| Compound | Symmetry | Method | Result |
|---|---|---|---|
| Sc2W4Zn3C3 | C2/c | r2SCAN | unit cell volume 664.8 Å³; number of formula units Z 4; volume per atom 13.85 Å³ |
| Ta$_{2}$Mn$_{2}$NbNi | C2/m | HSE12 | unit cell volume 169.7 Å³; number of formula units Z 2 |
| ThAl$_{2}$ | Fd$\bar{3}$m | r2SCAN | unit cell volume (Z = 8) 519.1 Å³ |
| In2Ga2P3Sb | R3m | PET-OMAD-S (machine-learned potential) | unit cell volume (hexagonal axes) 594.7 Å³; number of formula units Z 3; volume per atom 24.78 Å³ |
| Gd$_{2}$Rh$_{3}$Al | R$\bar{3}$m | r2SCAN | unit cell volume (hexagonal axes) 323.1 Å³; number of formula units Z 3 |
| Tl$_{2}$VI$_{4}$ | Pbam | PBE | unit cell volume 587.0 Å³; number of atoms in the cell 14 |
| Sr$_{2}$NiAl | R3m | r2SCAN | unit cell volume (hexagonal axes) 390.8 Å³; number of formula units Z 3 |
| Ba2AuIn4Ge3 | P-4m2 | r2SCAN | unit cell volume 269.6 Å³; number of formula units Z 1; volume per atom 26.96 Å³ |
| PtS$_{2}$ | P$\bar{3}$m1 | PET-OMAD-S+D3(BJ) (machine-learned potential) | unit cell volume (Z = 1) 48.28 Å³; volume per atom 16.09 Å³ |
| SrVF6 | Fm-3m | r2SCAN | unit cell volume (32 atoms) 616.0 Å³ |
| LaGdY$_{10}$ | Cm | SevenNet-0 (machine-learned potential) | unit cell volume 792.3 Å³; number of atoms in the cell 24 |
| K3La2NdO6 | C2/m | r2SCAN | unit cell volume (Z = 2) 439.2 Å³ |
| BaLaGa$_{3}$O$_{7}$ | Cmm2 | r2SCAN | unit cell volume (Z = 4) 725.8 Å³; volume per atom 15.12 Å³ |
| C$_{22}$H$_{24}$Te$_{4}$ | P$\bar{1}$ | r2SCAN+D3(BJ) | unit cell volume 1135 Å³; number of formula units Z 2; volume per atom 11.35 Å³ |
| Cu2NiSe4 | P-1 | r2SCAN | unit cell volume 125.6 Å³; number of atoms in the cell 7 |
| NbVO$_{5}$ | Cc | PBE | unit cell volume 326.6 Å³; number of formula units Z 4 |